compound, space group, theory, unit-cell volume [Å³], number of formula units Z
ScZr2N3, I4/mmm, r²SCAN, 142.1, 2